First-principles data

Crystal & Symmetry & Theory & Result \\
\hline
tetragonal Ni4 W1 & I4/m, no. 87 & DFT (LDA) & unit-cell volume (10 atoms) 109.7 Å³ \\
Ga3P2As & I-4m2 & WC & unit-cell volume 251.8 Å³; number of atoms in the cell 12 \\
rhombohedral B3 Cr17 Nd2 & R$\bar{3}$m, no. 166 & DFT-PBE & unit-cell volume (hexagonal axes, 66 atoms) 868.6 Å³; volume per atom 13.16 Å³ \\
monoclinic Bi2 Cu3 O7 Pd1 & P2/m, no. 10 & DFT (r2SCAN) & unit-cell volume 334.9 Å³; number of atoms in the cell 26; volume per atom 12.88 Å³ \\
trigonal Bi1 K1 Se4 Zn2 & P$\bar{3}$m1, no. 164 & hybrid DFT (HSE06) & unit-cell volume 215.8 Å³; number of formula units Z 1; volume per atom 26.98 Å³ \\
orthorhombic Cd1 Hg1 S1 Te3 Zn2 & Amm2, no. 38 & DFT-PBEsol & unit-cell volume 457.9 Å³; number of formula units Z 2 \\
triclinic In2 Se1 Te1 & P1, no. 1 & r2SCAN+D3(BJ) & unit-cell volume 120.0 Å³; number of formula units Z 1 \\
Sc2In3Al2N7 & I4mm & PET-OMat-S (machine-learned potential) & unit-cell volume 322.0 Å³; number of atoms in the cell 28 \\
hexagonal CoCN$_2$ (cobalt carbodiimide) & P6$_3$/mmc, no. 194 & DFT (r2SCAN) & unit-cell volume 70.81 Å³; number of atoms in the cell 8 \\
orthorhombic Al1 Hg2 & Cmmm, no. 65 & r2SCAN+D3(BJ)-ATM & unit-cell volume (12 atoms) 261.1 Å³ \\
orthorhombic Mg2 Nb1 Sb3 & Cmcm, no. 63 & SevenNet-l3i5 (machine-learned potential) & unit-cell volume 580.2 Å³; number of atoms in the cell 24 \\
tetragonal Pb4 S1 Sn1 Te4 & I4/mmm, no. 139 & PET-OMAD-S (machine-learned potential) & unit-cell volume (20 atoms) 633.0 Å³ \\
orthorhombic Al3 Cu1 O6 & Pna2$_1$, no. 33 & DFT (r2SCAN) & unit-cell volume 368.4 Å³; number of atoms in the cell 40; volume per atom 9.210 Å³ \\
orthorhombic Au2 Ba1 Ga2 Hf1 & Amm2, no. 38 & DFT-PBEsol & unit-cell volume (Z = 2) 266.9 Å³ \\
tetragonal Ba1 Ga3 Li1 N4 & P4$_2$/m, no. 84 & r2SCAN+rVV10 & unit-cell volume (36 atoms) 457.2 Å³ \\
cubic perovskite SrNbO$_3$ & - & DFT-PBE & unit-cell volume 67.03 Å³; number of formula units Z 1; volume per atom 13.41 Å³ \\
monoclinic Be1 Hg2 Mg1 S6 Zn2 & Cm, no. 8 & r2SCAN+rVV10 & unit-cell volume 497.9 Å³; number of atoms in the cell 24 \\
monoclinic Ba2 In1 P1 Sn1 & P2$_1$/m, no. 11 & SevenNet-0 (machine-learned potential) & unit-cell volume (Z = 2) 346.6 Å³; volume per atom 34.66 Å³ \\
monoclinic Ag2 Ba2 S2 Se1 & C2/m, no. 12 & DFT-PBEsol & unit-cell volume 381.4 Å³; number of formula units Z 2 \\
orthorhombic Al2 In1 N3 & Cmc2$_1$, no. 36 & DFT (r2SCAN) & unit-cell volume 284.7 Å³; number of formula units Z 4; volume per atom 11.86 Å³ \\
monoclinic Pt1 S6 Se2 Sn3 & C2, no. 5 & DFT-PBEsol & unit-cell volume 557.7 Å³; number of atoms in the cell 24 \\
monoclinic Al8 C3 Ge3 & C2/m, no. 12 & PET-OMat-S (machine-learned potential) & unit-cell volume 455.5 Å³; number of formula units Z 2; volume per atom 16.27 Å³ \\
Pd5HgSe & P4/mmm & DFT (r2SCAN) & unit-cell volume 116.0 Å³; number of atoms in the cell 7; volume per atom 16.57 Å³ \\
Ge3Hf3N8 & Pm & DFT-PBE & unit-cell volume 206.4 Å³; number of atoms in the cell 14 \\